Calculated properties

Q: What does DFT (r2SCAN) give for MgHfAu6 (C2/m)?
A: The Au–Au nearest-neighbor distance is 2.90 Å, the minimum Hf–Au interatomic distance is 2.91 Å and the minimum Mg–Au interatomic distance is 2.92 Å.

Q: What does DFT (r2SCAN) give for Eu2Re6S11 (R-3c)?
A: The energy above the convex hull is 0.0 meV atom⁻¹, the cohesive energy is 5.32 eV per atom, the density is 7.87 g/cm³ and the DFT+SOC formation energy is -0.973 eV per atom.

Task: estimate the r2SCAN+rVV10 result for Sr2AsCl (R-3m) (+1% biaxial strain in the (0001) plane).
Answer: strain-induced change in total energy 1.300 meV atom⁻¹ and mean in-plane normal stress in the tension-positive convention 0.673 GPa

Task: estimate the r2SCAN+U result for FeAlF6 (R-3).
Answer: specific heat capacity at constant volume cV (T = 298 K) 0.794 kJ/(kg K)

Q: What does DFT (r2SCAN) give for Sr(BF4)2 (C2/m)?
A: The hole effective mass along b is 4.3 m_0, the m*h (6° off [10−1]) is 26 m_0 and the m* of holes at 24° from the normal to (001) is 30 m_0.

Q: What does DFT (r2SCAN) give for Li4SrP2 (R-3m)?
A: The 1D u_rms(Li) at 298 K is 0.127 Å, the 1D u_rms(Sr) at 298 K is 0.098 Å and the 1D u_rms(P) at 298 K is 0.090 Å.

Task: estimate the DFT (r2SCAN) result for HfTaSi (I4/mmm).
Answer: ρλ along the worst axis 19.4 ×10⁻¹⁶ Ω m²

Task: estimate the DFT (r2SCAN) result for HgGaAlS3Se (P1).
Answer: ⟨ε∞⟩ 6.020 and direction-averaged n(0) 2.454

Q: What does r2SCAN+rVV10 give for a film of Re(0001) on ZrO2(101) (tetragonal zirconia type) (remark: this method failed a lab check: a work of adhesion's change between two substrates)?
A: The reversible work per unit area to separate the interface into two free surfaces is 1.55 J m⁻², the work of adhesion (lesser of the work of separation and twice the metal surface energy) is 1.55 J m⁻² and the Young's contact angle is 121 °.

Q: What does DFT (r2SCAN) give for LiNb2Te4 (P3m1)?
A: The magnetic moment per atom is 0.04 μB per atom.

Q: What does r2SCAN+U give for Al4Cr2O9 (P-3c1)?
A: The average phonon frequency of the Al atoms is 423 cm^-1, the average phonon frequency of the Cr atoms is 339 cm^-1 and the average phonon frequency of the O atoms is 528 cm^-1.

Task: estimate the DFT (r2SCAN) result for Ca8P5Br (I-4).
Answer: elastic modulus c16 4.5 GPa

Q: What does r2SCAN+rVV10 give for Li3At2Cl (Imm2)?
A: The energy above the convex hull is 37 meV atom⁻¹, the density is 4.46 g/cm³ and the DFT+SOC formation energy is -1.355 eV per atom.

Q: What does DFT (r2SCAN) give for Nb2Pt9Cu (P4/mmm)?
A: The reflectance at 450 nm is 62 %, the reflectance at 550 nm is 65 %, the reflectance at 633 nm is 63 % and the reflectance at 650 nm is 63 %.

Task: estimate the r2SCAN + spin-orbit coupling result for Sc2Rh5AlB2 (P4/mbm) (remark: The undoped crystal's own electrons and holes change the coefficient by 10 μV/K or more up to 10²¹ per cm³ at 300 K, up to 10²¹ at 600 K and up to 10²¹ at 900 K, and the second set's often at heavier doping and lower temperature too. Those values hang on the overlap, and on giving electrons and holes the same relaxation time. r2SCAN can close a real gap. HSE06 gives these bands no gap).
Answer: intrinsic a-axis conductivity per unit relaxation time (σa/τ) at T = 300 K 82 ×10¹⁸ per Ω m s, intrinsic a-axis conductivity per unit relaxation time (σa/τ) at T = 600 K 77 ×10¹⁸ per Ω m s, intrinsic a-axis conductivity per unit relaxation time (σa/τ) at T = 900 K 74 ×10¹⁸ per Ω m s, conductivity-to-relaxation-time ratio (undoped, c direction, 300 K) 230 ×10¹⁸ per Ω m s, conductivity-to-relaxation-time ratio (undoped, c direction, 600 K) 230 ×10¹⁸ per Ω m s and conductivity-to-relaxation-time ratio (undoped, c direction, 900 K) 240 ×10¹⁸ per Ω m s

Task: estimate the DFT (r2SCAN) result for Y3Cu (Pnma).
Answer: Cu-site Vzz 5.44 ×10²¹ V/m², quadrupole asymmetry parameter for copper 0.20, magnitude of the Cu quadrupole coupling constant 29.0 MHz and highest zero-field quadrupole resonance frequency of the Cu nuclei 14.6 MHz

Q: What does DFT (r2SCAN) give for TaNi2Pt (I-4m2) (remark: metallic, and in good metals electrons carry most of the heat)?
A: The K/G is 2.52, the longitudinal sound velocity is 5.07 km/s, the transverse speed of sound is 2.58 km/s, the average sound velocity is 2.89 km/s, the Debye temperature θD is 364 K and the minimum phonon thermal conductivity is 1.0 W m⁻¹ K⁻¹.

Task: estimate the DFT (r2SCAN) result for Cs3Cu5O4 (P2_1/c).
Answer: number of 5p electrons per cesium atom in filled states 5.9, centroid of the occupied Cs 5p PDOS (E_VBM = 0) -8.78 eV, number of 3d electrons per copper atom in filled states 9.6, centroid of the occupied Cu 3d PDOS (E_VBM = 0) -1.86 eV, number of 2p electrons per oxygen atom in filled states 5.2 and centroid of the occupied O 2p PDOS (E_VBM = 0) -3.92 eV

Task: estimate the r2SCAN with HSE06 band edges result for N on S's site in CuAlS2 (P-4m2) (in the growth that favours it most) (remark: further charges may be stable).
Answer: defect formation energy ΔHD,q (q = 0, EF = EV) 1.89 eV and defect formation energy ΔHD,q (q = -1, EF = EV) 2.72 eV

Q: What does DD-RSH-CAM give for CaHN (I4mm) (using the SrHN cell parameters)?
A: The calculated smallest direct gap is 3.371 eV.

Task: estimate the DFT (r2SCAN) result for Ca2MgAg3Sn4 (P-4m2).
Answer: plasma energy ħω_p 4.42 eV, root-mean-square Fermi velocity 7.73 ×10⁵ m/s, ρ0λ product 20.5 ×10⁻¹⁶ Ω m², minimum unscreened plasma frequency 1.87 eV, ωp,max 5.25 eV and figure of merit ρλ along the optimal transport axis 14.7 ×10⁻¹⁶ Ω m²

Task: estimate the DFT-PBEsol result for Hf2ZrSiO8 (P-42m).
Answer: electron effective mass m* 1.85 m_0

Q: What does DFT (r2SCAN) give for Sr2PdAmO6 (P2_1/c)?
A: The minimum Pd–O interatomic distance is 2.02 Å, the minimum Am–O interatomic distance is 2.15 Å and the minimum Sr–O interatomic distance is 2.53 Å.

Task: estimate the r2SCAN with HSE06 band edges result for a Si-for-B substitution (SiB) in Al3BC3 (P6_3cm) (Wyckoff site 4b, x = 1/3, y = 2/3, z = 0.26) (remark: further charges may be stable).
Answer: zero-phonon line for electron capture in charge state +1 1.40 eV, dFC (electron capture, initial charge state +1) 1.08 eV, average phonon energy for electron capture in charge state +1 45 meV, lower bound on the electron–phonon coupling strength (Huang–Rhys S) for electron capture at defect charge +1 23.7 and classical CC-diagram barrier to nonradiative electron trapping by a defect of charge +1 0.02 eV

Q: What does DFT (r2SCAN) give for the (1 0 0) RuSbAs surface (Pmn2_1) (top layer a half layer of RuSbAs, then RuSbAs)?
A: The work function φ is 4.59 eV.

Q: What does r2SCAN+rVV10 give for Sr2GeAsP (P2_1/m)?
A: The ρλ along the worst axis is 339 ×10⁻¹⁶ Ω m².

Task: estimate the r2SCAN + spin-orbit coupling result for VAs (Cmcm).
Answer: V orbital moment for magnetization along the c axis -0.024 μ_B

Q: What does DFT (r2SCAN) give for BaMgAu5Si2 (P4/mmm)?
A: The mean atoms-in-molecules (AIM) charge on Ba is 1.44 e, the mean atoms-in-molecules (AIM) charge on Mg is 1.62 e, the mean atoms-in-molecules (AIM) charge on Au is -1.01 e and the mean atoms-in-molecules (AIM) charge on Si is 1.00 e.

Task: estimate the r2SCAN + spin-orbit coupling result for Cs4InSbBr12 (P4/mmm).
Answer: hole-band spin splitting 0.00 meV, valence-band spin-splitting strength αv 0.00 eV Å, spin splitting of the conduction band 0.00 meV and linear spin-splitting coefficient of the conduction band 0.00 eV Å

Q: What does DFT (r2SCAN) give for V5W4Mn (P4/mmm)?
A: The magnetic moment per atom is 0.03 μB per atom.

Q: What does SevenNet-l3i5 (machine-learned potential) give for ZrMo3C4 (I4/mmm)?
A: The heat of formation is -0.13 eV per atom.

Q: What does DFT (r2SCAN) give for the (210) surface of Ti6IrGa (Pm-3)?
A: The work function φ is 3.95 eV.